crystal  symmetry  method  result
GaSbSe  No. 8  rev-vdW-DF2  unit cell volume 354.9 Å³; number of atoms in the cell 12
InAl3O6  R-3  MACE-MPA-0 (machine-learned potential)  volume of the unit cell (hexagonal axes) 587.3 Å³; number of atoms in the cell 60; volume per atom 9.789 Å³
wurtzite InAs  P63mc  WC  conventional cell volume 112.5 Å³; number of atoms in the cell 4; volume per atom 28.14 Å³
ZnHg3Cd2S6  No. 8  Stillinger-Weber (force field)  volume of the unit cell (24 atoms) 578.3 Å³; volume per atom 24.09 Å³
SrLaFeRuO6  Pc  DFT-r2SCAN  volume of the unit cell (20 atoms) 243.4 Å³; volume per atom 12.17 Å³
Sb2Se3  No. 62  PBE+D3(BJ)  cell volume 525.5 Å³; number of formula units Z 4
MoTiN  No. 129  rVV10  conventional cell volume 73.13 Å³; number of atoms in the cell 6; volume per atom 12.19 Å³
Sm2(CN2)3  C2/m  DFT-HSE06  unit cell volume 299.4 Å³; number of atoms in the cell 22
Sc4Fe3MnO12  No. 157  r²SCAN+U  volume of the conventional unit cell (Z = 3) 665.4 Å³; volume per atom 11.09 Å³
BiPS4  No. 2  r²SCAN+D4  cell volume V (Z = 2) 296.2 Å³; volume per atom 24.68 Å³
IrNiGe2  No. 11  r²SCAN+rVV10  cell volume V (8 atoms) 115.9 Å³; volume per atom 14.49 Å³
Pd2Se3  No. 166  r²SCAN+rVV10  volume of the conventional unit cell (hexagonal axes) 588.7 Å³; number of formula units Z 6; volume per atom 19.62 Å³
In3Al4AsBi6  No. 160  PET-OMat-S+D3(BJ) (machine-learned potential)  unit cell volume (hexagonal axes) 1405 Å³; number of formula units Z 3
KB4N4  No. 187  DFT-r2SCAN  conventional cell volume (9 atoms) 177.7 Å³
CuHf2Ge  No. 123  N12  cell volume (Z = 1) 67.30 Å³
Fe7Zr3B2  No. 166  DFT-r2SCAN  volume of the conventional unit cell (hexagonal axes, 36 atoms) 465.1 Å³
InB3P2Sb2  No. 6  MACE-MPA-0 (machine-learned potential)  cell volume 147.0 Å³; number of atoms in the cell 8
RuNb5  No. 123  PET-OMat-S (machine-learned potential)  unit cell volume 105.2 Å³; number of atoms in the cell 6
Sn3Pb3S3Te2Se  No. 8  SevenNet-0 (machine-learned potential)  conventional cell volume (24 atoms) 703.1 Å³
Al2LaMg  No. 123  DFT-HSE06  unit cell volume 94.56 Å³; number of formula units Z 1
Rb5CuBiAs  R3m  DFT-PBEsol  volume of the unit cell (hexagonal axes) 895.1 Å³; number of atoms in the cell 24
Mn6MgGe6  No. 65  DFT-r2SCAN  unit cell volume 392.1 Å³; number of formula units Z 2
Zr3Cu8  Pnma  DFT-r2SCAN  unit cell volume (44 atoms) 631.0 Å³
RuSi  Pmmn  DFT-r2SCAN  conventional cell volume (Z = 2) 52.74 Å³; volume per atom 13.19 Å³